Simulation summary

r2SCAN+rVV10 run on Hg3ZnCl8 [R-3m] finished: energy offset between the first and second valence bands = 0.00 eV
DFT-r2SCAN run on ScPdSn [P-62m] finished: ΔHf = -0.9 eV/atom
PET-OMat-S (machine-learned potential) run on CoPtNi4 [P2/m] finished: maximum zone-centre vibrational frequency of the computational cell = 274.0 cm-1
r2SCAN with spin–orbit coupling run on PbP7 [P21/c], valence-band holes (remark: The undoped crystal's own electrons and holes change the coefficient by 10 μV/K or more up to 10¹⁸ per cm³ at 900 K, and the second set's often at heavier doping and lower temperature too. Those values hang on the gap, and on giving electrons and holes the same relaxation time. r2SCAN usually makes a gap too narrow. HSE06 gives these bands a gap of 1.21 eV) finished: (PF/τ)_max (300 K) = 7.4 ×10¹⁰ W/(m K² s), (PF/τ)_max (600 K) = 20 ×10¹⁰ W/(m K² s), (PF/τ)_max (900 K) = 29 ×10¹⁰ W/(m K² s)
r2SCAN+rVV10 run on Tl3CO3F [P63/m], C-site Si, 1/4 substitution finished: calculated max. energy gap near EF = 2.664 eV, calculated gap between the highest occupied and lowest unoccupied levels = 2.664 eV
r2SCAN+rVV10 run on tetragonal Ba4As2O (001) deposited on SiO2 (110) (I-42d) finished: smallest cross-interface atomic separation = 2.29 Å
DFT-HSE06 run on HfZrO4 [Pc], La-Mg pair (La(Hf)–Mg(Hf)), modeled as an ordered alloy (remark: the host may rearrange around La_Hf–Mg_Hf(+2); the host may rearrange around La_Hf(+2); the host may rearrange around Mg_Hf(+1); a lower state of Mg_Hf(+1) may be missing) finished: complex binding energy for Fermi level at the host's own trapped hole's level (energy cost of separating the pair) = 0.90 eV
DFT-r2SCAN run on HfTi5C6 [C2/m] finished: ε2 at 3 eV excluding the intraband (Drude) term = 16, ε2 at 5 eV excluding the intraband (Drude) term = 11
r2SCAN+rVV10 run on hexagonal AlN (11-20) deposited on cubic ZnS (110) finished: work per unit area to separate the interface into two free surfaces = 1.04 J m-2, smallest cross-interface atomic separation = 1.96 Å, interface dipole potential step ΔV = -0.594 eV
r2SCAN+rVV10 run on C12H16AgBF4N4O2 [P-4] finished: electron density-of-states effective mass = 10 m₀, effective density of states in the conduction band at 300 K = 8.2e+20 per cm³, CB1–CB2 separation = 0.00 eV, effective mass of holes = 5.8 m₀, hole DOS mass mdh = 11 m₀, valence band effective density of states Nv at 300 K = 9.7e+20 per cm³
DFT-r2SCAN run on MgAg8 [I4/mmm] finished: unscreened plasma energy of the conduction electrons = 8.22 eV, lowest plasmon energy ħω_pl = 7.18 eV, localized surface plasmon resonance quality factor −ε1/ε2 at 633 nm = 10, solar energy absorption of an opaque layer = 8 %, fraction of daylight transmitted by a 10-nm-thick film = 56 %, width of the energy range where the principal components of Re ε differ in sign = 0.00 eV
r2SCAN with HSE06 band edges run on Cu2MoO4 [Fddd], Ta on Mo's site finished: (−/0) thermodynamic transition level below the conduction band edge = 2.40 eV